First-principles data

tetragonal KTaSi2O7 [P4bm] was studied in derived from the study of a defect (r2SCAN, against HSE06's band edges), and from the study of self-trapping (r2SCAN, with the carrier's self-interaction removed), where its ΔE for replacing h⁺ with H⁺ equals -1.36 eV.